Simulation summary

Within DFT (r2SCAN), Y3Ir3Al (Cmcm) is found to have an energy above hull (E_hull) of 4 meV per atom, a cohesive energy Ec of 6.29 eV per atom, a density of states at the Fermi level of 0.53 per eV per atom, a γ_bare of 8.68 mJ/(mol K²), a D_calc of 10.01 g/cc and a formation energy per atom including spin-orbit coupling of -0.944 eV per atom.
Within PBEsol+DMFT, Co5Si (#65) is found to have a γel of 46.422 mJ/(mol K²).
Within DFT (r2SCAN), Rh2AuZn3 (#65) is found to have an energy above hull (E_hull) of 0.0 meV per atom, a cohesive energy Ec of 3.56 eV per atom, a density of states at the Fermi level of 0.17 per eV per atom, a γ_bare of 2.40 mJ/(mol K²), a D_calc of 11.89 g/cc and a formation energy per atom including spin-orbit coupling of -0.440 eV per atom.
Within r²SCAN+rVV10, CuMnIn2Te4 (I-42m) is found to have a Cv (T = 50 K) of 103.2 J/(mol K), a Cv (T = 100 K) of 160.0 J/(mol K), a Cv (T = 200 K) of 188.0 J/(mol K), a Cv (T = 298 K) of 194.4 J/(mol K), a Cv (T = 600 K) of 198.4 J/(mol K) and a Cv (T = 1000 K) of 199.2 J/(mol K).
Ba2RhIrIn4 (#38) was studied in DFT (r2SCAN), where its energy above hull (E_hull) equals 19 meV per atom, its cohesive energy Ec equals 3.83 eV per atom, its density of states at the Fermi level equals 0.45 per eV per atom, its γ_bare equals 8.48 mJ/(mol K²), its D_calc equals 8.13 g/cc and its formation energy per atom including spin-orbit coupling equals -0.543 eV per atom.
Within r²SCAN+rVV10, Ba4Te3S (Pmmm) is found to have a Cv (T = 50 K) of 117.6 J/(mol K), a Cv (T = 100 K) of 171.2 J/(mol K), a Cv (T = 200 K) of 192.0 J/(mol K), a Cv (T = 298 K) of 196.0 J/(mol K), a Cv (T = 600 K) of 198.4 J/(mol K) and a Cv (T = 1000 K) of 199.2 J/(mol K).
Within DFT (r2SCAN), RhIr6Pt (#123) is found to have an energy above hull (E_hull) of 54 meV per atom, a cohesive energy Ec of 6.69 eV per atom, a density of states at the Fermi level of 1.09 per eV per atom, a γ_bare of 20.56 mJ/(mol K²), a D_calc of 21.11 g/cc and a formation energy per atom including spin-orbit coupling of 0.036 eV per atom.
rock-salt InN (Fm-3m) was studied in DFT (PBEsol), where its average linear CTE at 300 K equals 11.28 ppm/°C, its Grüneisen parameter at 300 K equals 2.150, its heat capacity Cp at 300 K equals 43.48 J/(mol K) and its S(298.15 K) equals 48.26 J/(mol K). Experimentally, InN (P63mc) has a standard entropy of 10.4 cal/(mol K) (298.15 K). Experimentally, InN (wurtzite, P63mc) has a linear thermal expansion coefficient of 3.8 10⁻⁶/K (298 K) and a heat capacity of 41.87 J/(mol K) (300 K).
CsSnSe2S (P-1) was studied in r²SCAN+rVV10, where its Cv (T = 50 K) equals 58.5 J/(mol K), its Cv (T = 100 K) equals 90.5 J/(mol K), its Cv (T = 200 K) equals 112.5 J/(mol K), its Cv (T = 298 K) equals 118.5 J/(mol K), its Cv (T = 600 K) equals 123.0 J/(mol K) and its Cv (T = 1000 K) equals 124.0 J/(mol K).
Within r²SCAN+U, SrNi2Fe(PO4)3 (#74) is found to have a Cv (T = 50 K) of 38 J/(mol K), a Cv (T = 100 K) of 124 J/(mol K), a Cv (T = 200 K) of 245 J/(mol K), a Cv (T = 298 K) of 317 J/(mol K), a Cv (T = 600 K) of 414 J/(mol K) and a Cv (T = 1000 K) of 450 J/(mol K).
Within PBEsol+DMFT, Fe2Ir3 (#166) is found to have a γel of 58.55 mJ/(mol K²).
Nb2Fe3Ni (#194) was studied in DFT (r2SCAN), where its energy above hull (E_hull) equals 15 meV per atom, its cohesive energy Ec equals 5.33 eV per atom, its density of states at the Fermi level equals 0.93 per eV per atom, its γ_bare equals 13.14 mJ/(mol K²) and its D_calc equals 8.59 g/cc.
Within DFT (r2SCAN), amorphous Mg45Fe36Zr19 (remark: a learned potential made the glass; the alloy has partly unmixed) is found to have a vibrational entropy at 300 K of 3.93 k_B per atom and a zero-point energy (ZPE) of 32.8 meV per atom.
Within r²SCAN+rVV10, CsTlAgCl4 (#63) is found to have an energy above hull (E_hull) of 84 meV per atom, a cohesive energy Ec of 2.95 eV per atom, a density of states at the Fermi level of 0.38 per eV per atom, a γ_bare of 6.30 mJ/(mol K²), a D_calc of 4.71 g/cc and a formation energy per atom including spin-orbit coupling of -1.271 eV per atom.
Ge4Se3S (P-1) was studied in r²SCAN+rVV10, where its lattice vibrational entropy at 50 K equals 44.0 J/(mol K), its lattice vibrational entropy at 100 K equals 117.6 J/(mol K), its lattice vibrational entropy at 200 K equals 229.6 J/(mol K), its lattice vibrational entropy at 298 K equals 303.2 J/(mol K), its lattice vibrational entropy at 600 K equals 439.2 J/(mol K) and its lattice vibrational entropy at 1000 K equals 540.8 J/(mol K).
TaB (#63) was studied in r²SCAN, quasi-harmonic to first order, at constant pressure, with the electrons' part, if any, where its Cp(300 K) from r2SCAN equals 37.8 J/(mol K). Experimentally, it has a heat capacity of 47.34 J/(mol K) (CrB type).
Within DFT (r2SCAN), YPd3Al2 (#194) is found to have an energy above hull (E_hull) of 0.0 meV per atom, a cohesive energy Ec of 4.90 eV per atom, a density of states at the Fermi level of 0.37 per eV per atom, a γ_bare of 5.22 mJ/(mol K²) and a D_calc of 7.45 g/cc.
Within DFT (r2SCAN), Mn7Pd9 (I4/mmm) is found to have a mean atomic volume Vat (T = 300 K) of 14.96 A^3/atom, a density at 300 K of 9.31 g/cc, a static bulk modulus of 145 GPa, a bulk modulus at 0 K of 142 GPa, a bulk modulus at 300 K of 137 GPa and a constant-pressure heat capacity at 300 K of 392 J/(mol K).
Within DFT (r2SCAN), CrGe (#198) is found to have a Cv (T = 50 K) of 12.2 J/(mol K), a Cv (T = 100 K) of 30.4 J/(mol K), a Cv (T = 200 K) of 43.2 J/(mol K), a Cv (T = 298 K) of 46.8 J/(mol K), a Cv (T = 600 K) of 49.0 J/(mol K) and a Cv (T = 1000 K) of 49.6 J/(mol K).
Zr3NbCu2 (#123) was studied in DFT (r2SCAN), where its energy above hull (E_hull) equals 88 meV per atom, its cohesive energy Ec equals 5.25 eV per atom, its density of states at the Fermi level equals 1.00 per eV per atom, its γ_bare equals 14.10 mJ/(mol K²) and its D_calc equals 7.42 g/cc.
Within PBEsol+DMFT, TaTi2Se6 (#12) (in the unit cell of TaSn2Se6) is found to have a γel of 22.851 mJ/(mol K²).
La2CuSbS6 (P21/c) was studied in DFT (r2SCAN), where its energy above hull (E_hull) equals 74 meV per atom, its cohesive energy Ec equals 4.55 eV per atom, its density of states at the Fermi level equals 0.05 per eV per atom, its γ_bare equals 1.1 mJ/(mol K²), its D_calc equals 4.92 g/cc and its formation energy per atom including spin-orbit coupling equals -1.347 eV per atom.
Ce2PdPtP2 (#187) was studied in DFT (r2SCAN), where its energy above hull (E_hull) equals 1 meV per atom, its cohesive energy Ec equals 5.53 eV per atom, its density of states at the Fermi level equals 0.50 per eV per atom, its γ_bare equals 7.08 mJ/(mol K²), its D_calc equals 8.71 g/cc and its formation energy per atom including spin-orbit coupling equals -1.433 eV per atom.
LaHfTiIr2 (#119) was studied in DFT (r2SCAN), where its energy above hull (E_hull) equals 20 meV per atom, its cohesive energy Ec equals 6.71 eV per atom, its density of states at the Fermi level equals 0.92 per eV per atom, its γ_bare equals 10.80 mJ/(mol K²), its D_calc equals 11.7 g/cc and its formation energy per atom including spin-orbit coupling equals -0.873 eV per atom.
Within PBEsol+DMFT, TiPt2CoGe2 (#187) (P = 6 GPa) is found to have a γel of 22.128 mJ/(mol K²).
Within DFT (r2SCAN), Ti2CN (#123) is found to have an energy above hull (E_hull) of 6 meV per atom, a cohesive energy Ec of 6.94 eV per atom, a density of states at the Fermi level of 0.31 per eV per atom, a γ_bare of 2.96 mJ/(mol K²) and a D_calc of 5.17 g/cc.
Within DFT (r2SCAN), Cu9Ta16O48 (#69) is found to have an energy above hull (E_hull) of 4 meV per atom, a cohesive energy Ec of 6.63 eV per atom, a density of states at the Fermi level of 0.20 per eV per atom, a γ_bare of 34.3 mJ/(mol K²), a D_calc of 8.24 g/cc and a formation energy per atom including spin-orbit coupling of -2.533 eV per atom.
YCrTeO6 (#163) was studied in r²SCAN+U, where its Cv (T = 50 K) equals 18.0 J/(mol K), its Cv (T = 100 K) equals 56.7 J/(mol K), its Cv (T = 200 K) equals 122.4 J/(mol K), its Cv (T = 298 K) equals 162.9 J/(mol K), its Cv (T = 600 K) equals 205.2 J/(mol K) and its Cv (T = 1000 K) equals 216.9 J/(mol K).
Ni2Al3 (#139) was studied in PBEsol+DMFT, where its γel equals 3.155 mJ/(mol K²).
Within DFT (r2SCAN), Ni4Ir2GaSi (P-4m2) is found to have an energy above hull (E_hull) of 45 meV per atom, a cohesive energy Ec of 5.36 eV per atom, a density of states at the Fermi level of 0.88 per eV per atom, a γ_bare of 16.56 mJ/(mol K²), a D_calc of 12.36 g/cc and a formation energy per atom including spin-orbit coupling of -0.308 eV per atom.
TaMo7 (#65) was studied in DFT (r2SCAN), where its energy above hull (E_hull) equals 7 meV per atom, its cohesive energy Ec equals 5.99 eV per atom, its density of states at the Fermi level equals 0.48 per eV per atom, its γ_bare equals 9.04 mJ/(mol K²), its D_calc equals 11.14 g/cc and its formation energy per atom including spin-orbit coupling equals -0.067 eV per atom.
Within DFT (r2SCAN), CrRhIr2 (#38) is found to have an energy above hull (E_hull) of 34 meV per atom, a cohesive energy Ec of 5.98 eV per atom, a density of states at the Fermi level of 0.85 per eV per atom, a γ_bare of 8.00 mJ/(mol K²), a D_calc of 16.43 g/cc and a formation energy per atom including spin-orbit coupling of -0.188 eV per atom.